DFT results

Q: What does r2SCAN+rVV10 give for the black phosphorus bilayer (remark: this method failed a lab check: normal stiffness)?
A: The normal stiffness is 81.5 GPa/nm.